Calculated properties

* BaSrTe4 (P4/nbm): r2SCAN with spin–orbit coupling (remark: The undoped crystal's own electrons and holes change the coefficient by 10 μV/K or more up to 10¹⁸ per cm³ at 600 K and up to 10¹⁹ at 900 K, and the second set's often at heavier doping and lower temperature too. Those values hang on the gap, and on giving electrons and holes the same relaxation time. r2SCAN usually makes a gap too narrow. HSE06 gives these bands a gap of 0.94 eV) intrinsic conductivity normalised by the relaxation time τ at 300 K 3.4e-05 ×10¹⁸ per Ω m s, intrinsic conductivity normalised by the relaxation time τ at 600 K 0.032 ×10¹⁸ per Ω m s, intrinsic conductivity normalised by the relaxation time τ at 900 K 0.40 ×10¹⁸ per Ω m s
* Sr2CuAl (R3m): r2SCAN+rVV10 lightness (L*) 84, CIELAB a* 1, yellowness (b*) 5, chroma C* 6
* Ta4CoNi (Cmme): DFT (r2SCAN) mean atomic volume 15.4 Å3/atom
* BaAgInSn2 (I-4m2): r2SCAN+rVV10 mean atomic volume 28.5 Å3/atom
* SmTl (P4/mmm): DFT (r2SCAN) avg. Bader charge (Sm) 1.25 e, avg. Bader charge (Tl) -1.25 e
* Pb4STe3 (P4/mmm), +2% uniaxial strain along [001]: DFT (LDA) (remark: doubtful: the gap is so narrow that the bands may be crossed or inverted) computed direct band gap 0.103 eV
* Y6NbO12 (R-3): DFT (r2SCAN) average Bader volume of Y 12.4 Å³, average Bader volume of Nb 9.1 Å³, average Bader volume of O 14.5 Å³
* NiMn2TiO6 (R-3): r2SCAN+U OH* binding free energy ΔG_OH 1.00 eV, overpotential for the oxygen evolution reaction (OER) 0.93 V, ΔG_O* − ΔG_OH* 2.16 eV
* BN (boron nitride) (F-43m): hybrid DFT (HSE06) computed band gap 5.79 eV; vs experiment: band gap 6.5 eV (cubic)
* Lu4Sc4GaAl7O24 (P-1): hybrid DFT (HSE06) mean atomic volume 9.7 Å3/atom
* SbS2 (C2/m), +1% biaxial strain in the (001) plane: PET-MAD-S 1.6+D3(BJ) (machine-learned potential) lowest q = 0 optical phonon frequency ν_opt (minus sign if imaginary) 48.59 cm-1
* UPt2 (Cmcm): DFT (r2SCAN) avg. Bader charge (U) 1.76 e, avg. Bader charge (Pt) -0.88 e
* Se2S (C2), hydrogen at an interstitial site (H_i): r2SCAN+rVV10, against HSE06's band edges (remark: relaxed again to a volume 9% smaller than its try's) donor depth below E_c 1.47 eV, acceptor charge transition level referenced to the VBM 1.13 eV, deepest defect level measured from the nearest band edge 0.92 eV, defect formation energy of interstitial hydrogen in the +1 charge state for E_F at the top of the valence band 0.78 eV
* Bi2GeS4 (R-3m), vacant bismuth site (Vac_Bi): hybrid DFT (HSE06) (remark: By its imaginary polar vibration the perfect crystal would distort at 0 K, and these numbers are for the undistorted form) transition level (+3/-3) above E_v 0.46 eV, transition level (+3/-3) below E_c 0.76 eV
* BaCaHf2O6 (Fm-3m): MS1 E_f -3.45 eV per atom
* Mn4CoRu3 (P4/mmm): r2SCAN with spin–orbit coupling μ_orb of Co (spins ∥ a) 0.043 μB
* Na2Cr2NpS6 (C2/m): DFT (r2SCAN) shear modulus 27.3 GPa, elastic modulus 68.1 GPa, ν 0.25, crystal density 4.15 g/cm³, bulk modulus B 42.2 GPa, universal anisotropy index A^U 1.1
* CaAl2Si2O7(OH)2·H2O (Cmcm): hybrid DFT (HSE06) E_f -2.46 eV per atom; vs experiment: formation enthalpy -1162.6 kcal/mol for CaAl2Si2O8(H2O)2 (lawsonite)
* alpha-BaCu2Se2, hydrogen at an interstitial site (H_i): r2SCAN with HSE06 band edges no-phonon line energy for hole trapping by the defect in charge state -1 0.86 eV, relaxation energy E_rel (hole capture, initial charge -1) 0.30 eV, classical activation barrier to radiationless hole capture at a centre of charge -1 0.26 eV, PL band maximum ħω_max for radiative capture of a VBM hole in charge state -1 0.56 eV
* CaV4O8 (C2/m): r2SCAN+U orbital-resolved DOS at E_F for Ca 3d (eV⁻¹ per Ca atom) 0.011, orbital-resolved DOS at E_F for V 3d (eV⁻¹ per V atom) 0.54, orbital-resolved DOS at E_F for O 2p (eV⁻¹ per O atom) 0.081
* MnNi2Zn2 (C2/m): DFT (r2SCAN) unscreened free-carrier plasma energy ħω_p 6.12 eV, minimum unscreened plasma energy over polarizations 5.90 eV, energy of the lowest plasmon mode 13.74 eV, Q_LSP (−ε′/ε″) at 633 nm 0.14, solar absorptance at zero transmittance 39 %, daylight transmittance of a 10 nm film 25 %
* Sr6AsP2Cl3 (C2/m): r2SCAN+rVV10 E_hull 16 meV atom⁻¹, atomisation energy per atom 4.13 eV per atom, crystal density 3.56 g/cm³
* Mn2CoS2O4 (Cm), +0.8% uniaxial strain along [010]: hybrid DFT (HSE06) near-Fermi-level density of states (DOS, window half-width ≈ 0.2 eV) 0.091 states/eV per atom, maximum atom-resolved spin moment 2.934 μB
* C20H24N8O6S6 (P-1): r2SCAN+rVV10 energy spacing of the two uppermost valence bands 1.56 eV